Computed values

r2SCAN+U+rVV10 predicts that C4H12Mo5N2O16 (C2/c) has an average Bader charge of N of -1.14 e, an average Bader charge of H of 0.24 e, an average Bader charge of Mo of 2.84 e, an average Bader charge of C of 0.30 e and an average Bader charge of O of -1.00 e. PET-OMAD-S (machine-learned potential) gives SrLaNaSSe2 (Cmcm) a softest optical mode frequency at q = 0 (negative if unstable) of 36.78 cm-1. GGA-PBEsol gives Mn3Cr5Co4Ge4 (P-43m) (remark: doubtful) a spectral reflectance at 589 nm of 64.24 %, a real part of the complex refractive index at 589 nm of 5.028, an extinction coefficient at 589 nm of 4.461, a real part of the complex refractive index at 193 nm of 1.694 and an extinction coefficient at 193 nm of 2.055. r²SCAN gives La3Mg4Ni4 (Immm) a shear modulus of 17.2 GPa, an E of 47.1 GPa, a lateral contraction ratio ν of 0.37, a density of 5.38 g/cm^3, a bulk modulus −V(∂P/∂V) of 59.2 GPa and an A^U of 1.5. r²SCAN gives Sr3Au3Ge2 (Cmcm) a real part of the dielectric function at 633 nm of -1.8 and an imaginary relative permittivity (2nk) at 633 nm of 17. r²SCAN gives Y3SbP2 (P-3m1) (remark: metallic, and in good metals electrons carry most of the heat) a B/G of 1.55, a longitudinal sound velocity of 5.48 km/s, a vt of 3.22 km/s, an average sound speed v_avg of 3.57 km/s, a Debye characteristic temperature of 364 K and an amorphous limit of the lattice thermal conductivity of 0.78 W m⁻¹ K⁻¹. r²SCAN gives TiMn2AlC2 (P63/mmc) an absolute value of the nuclear quadrupole coupling constant of manganese of 13.5 MHz, a highest Mn NQR frequency of 4.06 MHz, an aluminum electric field gradient (Vzz) of -2.94 ×10²¹ V/m², an Al quadrupolar asymmetry parameter ηQ of 0.00, an absolute value of the nuclear quadrupole coupling constant of aluminum of 10.4 MHz and a highest Al NQR frequency of 3.12 MHz. r²SCAN gives Sr3Zn2 (R-3c) a worst-axis resistivity scaling figure of merit ρ0 × λ of 53.3 ×10⁻¹⁶ Ω m² and a degree of spin polarization of the current of 27 %.